Rb2NaLiO2 [Ibam, #72]
functional: r2SCAN+rVV10 shifted to the HSE06 gap
long-wavelength limit of the optical refractive index n_∞: 1.76
ε_inf: 3.08
RI at 589 nm: 1.79
double refraction at long wavelengths: 0.027
birefringence at a wavelength of 589 nm: 0.030
reciprocal dispersive power: 27

beta-tellurium dioxide, at a pressure of 8 GPa
functional: rev-vdW-DF2
harmonic average of the effective mass of holes over crystal directions: 0.687 m_0

InW4Se8 [F-43m, #216]
functional: hybrid DFT (HSE06)
calculated bandgap: 0.91 eV

Sr2Mg2Pd2SnGe3 [C2, #5]
functional: PET-OMat-S (machine-learned potential)
average volume per atom: 22.4 A^3/atom

Li2CdCl2Br2 [Cmmm]
functional: DFT (PBEsol)
remark: without LO-TO splitting
highest phonon wavenumber at q = 0 (without LO–TO splitting): 303 1/cm

BaAu2SiSe3S [P1, #1], conduction electrons
functional: HSE06+SOC
Seebeck coefficient S at T = 900 K and doping concentration 1e+18 cm⁻³: -497 μV/K
Seebeck coefficient S at T = 900 K and doping concentration 1e+19 cm⁻³: -304 μV/K
Seebeck coefficient S at T = 900 K and doping concentration 1e+20 cm⁻³: -146 μV/K

huntite (CaMg3C4O12), selenium substitutional on oxygen (site 2 of 3), 1/24 substitution
functional: DFT (r2SCAN)
substitution energy: 5.54 eV

Mg3Pd2AgIn3 [P-62m, #189]
functional: DFT (r2SCAN)
ħω_p (intraband, unscreened): 5.75 eV
lowest principal unscreened plasma frequency: 5.70 eV
position of the lowest plasmon resonance: 11.70 eV
plasmonic quality factor −ε_1/ε_2 at 633 nm: 1.2
solar energy absorption of an opaque layer: 27 %
daylight transmittance of a 10 nm film: 31 %